First-principles data

Crystal	Space group	Theory	Result
ZnAlPSe	R3m	r²SCAN+rVV10	unit-cell volume (hexagonal axes, Z = 6) 511.9 Å³
Ca2TiSnPN3	Pm	PET-OMAD-S (machine-learned potential)	unit cell volume 116.8 Å³; number of atoms in the cell 8
Pb1 Si2 Sn3	No. 119	LDA	unit cell volume 359.0 Å³; number of atoms in the cell 12
H4 Na2 O7 Te2	No. 2	r2SCAN	unit cell volume (30 atoms) 389.1 Å³